body-centered tetragonal Sn in I4/mmm, No. 139 by PET-OMAD-S (machine-learned potential) → unit cell volume 52.40 Å³, number of atoms in the cell 2
Ti5C2N3 in R-3m by MACE-MPA-0 (machine-learned potential) → unit cell volume (hexagonal axes, Z = 3) 295.0 Å³
I1 Lu1 S1 in Pmmn, No. 59 by r2SCAN+rVV10 → unit cell volume (6 atoms) 192.7 Å³
La1 Pt3 in Pm-3m, No. 221 by HSE06 → unit cell volume 74.26 Å³, number of atoms in the cell 4
Ni1 Sb1 Te4 in P2/m, No. 10 by LDA → unit cell volume (Z = 1) 155.8 Å³, volume per atom 25.97 Å³
Cl2 Cr1 Rb1 in P4/mmm, No. 123 by r2SCAN+U → unit cell volume 133.4 Å³, number of atoms in the cell 4
O2 V1 in P2_1/c, No. 14 by GGA-PBE → unit cell volume (12 atoms) 112.1 Å³
RbKPuCl6 in Cc by r2SCAN+U → unit cell volume (36 atoms) 1112 Å³